Calculated properties

r²SCAN predicts that InGeTe in No. 164 (temperature: 600, doping: 20) has a conductivity mass with 10²⁰ electrons per cm³ at 600 K of 0.17 mₑ, a complexity factor with 10²⁰ electrons per cm³ at 600 K of 1.7, a peak power factor with electrons at 600 K for 10 fs along the best axis of 11.5 μW/(cm K²), a conductivity mass with 10²⁰ holes per cm³ at 600 K of 0.34 mₑ, a complexity factor with 10²⁰ holes per cm³ at 600 K of 1.2 and a peak power factor with holes at 600 K for 10 fs along the best axis of 18.9 μW/(cm K²).
r²SCAN predicts that tetradymite-type Sb$_{2}$Te$_{2}$Se (temperature: 600, doping: 20) has a conductivity mass with 10²⁰ electrons per cm³ at 600 K of 0.25 mₑ, a complexity factor with 10²⁰ electrons per cm³ at 600 K of 3.9, a peak power factor with electrons at 600 K for 10 fs along the best axis of 56.1 μW/(cm K²), a ratio of the best axis's peak power factor with electrons at 600 K to the worst axis's at that doping of 1.0, a complexity factor with 10²⁰ holes per cm³ at 600 K of 10.9 and a ratio of the best axis's peak power factor with holes at 600 K to the worst axis's at that doping of 1.4.
r²SCAN gives Hg$_{2}$O in No. 15 (temperature: 600, doping: 20) a conductivity mass with 10²⁰ electrons per cm³ at 600 K of 0.35 mₑ, a complexity factor with 10²⁰ electrons per cm³ at 600 K of 1.2, a peak power factor with electrons at 600 K for 10 fs along the best axis of 14.0 μW/(cm K²), a conductivity mass with 10²⁰ holes per cm³ at 600 K of 0.52 mₑ, a complexity factor with 10²⁰ holes per cm³ at 600 K of 4.8 and a peak power factor with holes at 600 K for 10 fs along the best axis of 72.1 μW/(cm K²).
r²SCAN predicts that Li$_{3}$AlP$_{2}$ in No. 115 (temperature: 600, doping: 20) has a conductivity mass with 10²⁰ electrons per cm³ at 600 K of 0.67 mₑ, a complexity factor with 10²⁰ electrons per cm³ at 600 K of 3.6, a peak power factor with electrons at 600 K for 10 fs along the best axis of 58.5 μW/(cm K²), a conductivity mass with 10²⁰ holes per cm³ at 600 K of 0.62 mₑ, a complexity factor with 10²⁰ holes per cm³ at 600 K of 10.9 and a peak power factor with holes at 600 K for 10 fs along the best axis of 116.8 μW/(cm K²).
r²SCAN gives LiBeP in P4/nmm (temperature: 600, doping: 20) a conductivity mass with 10²⁰ electrons per cm³ at 600 K of 0.38 mₑ, a complexity factor with 10²⁰ electrons per cm³ at 600 K of 1.6, a peak power factor with electrons at 600 K for 10 fs along the best axis of 69.3 μW/(cm K²), a conductivity mass with 10²⁰ holes per cm³ at 600 K of 0.44 mₑ, a complexity factor with 10²⁰ holes per cm³ at 600 K of 7.2 and a peak power factor with holes at 600 K for 10 fs along the best axis of 71.2 μW/(cm K²).
r²SCAN predicts that Ti$_{2}$CO$_{2}$ in No. 166 (temperature: 600, doping: 20) has a conductivity mass with 10²⁰ electrons per cm³ at 600 K of 1.18 mₑ, a complexity factor with 10²⁰ electrons per cm³ at 600 K of 5.2, a peak power factor with electrons at 600 K for 10 fs along the best axis of 89.9 μW/(cm K²), a conductivity mass with 10²⁰ holes per cm³ at 600 K of 0.32 mₑ, a complexity factor with 10²⁰ holes per cm³ at 600 K of 4.5 and a peak power factor with holes at 600 K for 10 fs along the best axis of 43.0 μW/(cm K²).